When Mg2Y2Cu2AsP3 (Cm, #8) is calculated with DFT (r2SCAN), the unit-cell volume is 385.7 Å³ and the number of formula units Z is 2.
When antimony sulfide (P-1, #2) is calculated with HSE06+D3, the volume of the conventional unit cell is 578.7 Å³ and the number of formula units Z is 4.
When ZrTiSi (P4/nmm, #129) is calculated with DFT (r2SCAN), the conventional cell volume (Z = 2) is 106.4 Å³ and the volume per atom is 17.73 Å³.
When Ni3Zn (P63/mmc) is calculated with DFT (r2SCAN), the cell volume V is 88.32 Å³ and the number of atoms in the cell is 8.
When Gd3Co11B4 (P6/mmm) is calculated with DFT (r2SCAN), the unit cell volume (18 atoms) is 214.6 Å³.
When Pd7Cd (Fm-3m, #225) is calculated with GFN1-xTB (tight binding), the volume of the conventional unit cell (Z = 4) is 509.8 Å³.
We ran WC on Sc3AuGa3Si2 (P-62m, #189) and found that its conventional cell volume is 154.0 Å³, its number of formula units Z is 1 and its volume per atom is 17.11 Å³.
We ran r2SCANh on Li4Ni3FeO8 (P-1, #2) and found that its volume of the unit cell (Z = 1) is 135.2 Å³.
When rock-salt yttrium arsenide is calculated with DFT (LDA), the volume of the unit cell (8 atoms) is 185.5 Å³ and the volume per atom is 23.18 Å³.
When PtSi (Pm-3m) is calculated with PET-OMAD-S (machine-learned potential), the volume of the conventional unit cell (2 atoms) is 28.44 Å³ and the volume per atom is 14.22 Å³.
We ran PET-OMat-S+D3(BJ) (machine-learned potential) on CuGa5S8 (P-42m, #111) and found that its unit cell volume is 282.5 Å³ and its number of atoms in the cell is 14.
When Ga3P2Sb (P3m1, #156) is calculated with PBE+D3(BJ), the volume of the conventional unit cell (6 atoms) is 139.3 Å³.
When AgInSe2 (R-3m) is calculated with DFT-PBEsol, the unit-cell volume (hexagonal axes, Z = 3) is 260.2 Å³.
We ran DFT-PBEsol on Cu2O (Pn-3m) and found that its volume of the unit cell (Z = 2) is 75.80 Å³ and its volume per atom is 12.63 Å³.
When Cd2SiF8 (C2/m, #12) is calculated with PET-MAD-S 1.6+D3(BJ) (machine-learned potential), the cell volume V (22 atoms) is 272.0 Å³ and the volume per atom is 12.37 Å³.
We ran DFT (r2SCAN) on NbCoSi (F-43m, #216) and found that its unit cell volume (12 atoms) is 175.2 Å³.
We ran DFT-PBEsol on YSc6GaN8 (Cmmm) and found that its volume of the unit cell (32 atoms) is 363.4 Å³ and its volume per atom is 11.36 Å³.
When alpha-cesium hydrogen difluoride is calculated with DFT-PBEsol, the unit cell volume (Z = 4) is 287.3 Å³.
We ran DFT (r2SCAN) on Pr2RhNpO8 (P-1) and found that its cell volume (Z = 1) is 176.3 Å³.
We ran rev-vdW-DF2 on Cr2SeTe (P4mm, #99) and found that its unit-cell volume is 80.78 Å³ and its number of formula units Z is 1.
When Mg2HgZnTe4 (P3m1, #156) is calculated with PET-MAD-S 1.6 (machine-learned potential), the conventional cell volume is 263.2 Å³, the number of formula units Z is 1 and the volume per atom is 32.90 Å³.
We ran rVV10 on Au4S4I3Br (P1) (remark: doubtful: it relaxed to a cell whose proportions differ from the given one's by over 8%) and found that its unit cell volume is 338.9 Å³ and its number of atoms in the cell is 12.
We ran PBE+D3(BJ) on NbWS2Se2 (Cm, #8) and found that its unit cell volume (Z = 2) is 227.8 Å³.
When Ti2Ta4Nb (P-1) is calculated with r2SCAN+D3(BJ)-ATM, the unit cell volume is 123.3 Å³, the number of atoms in the cell is 7 and the volume per atom is 17.62 Å³.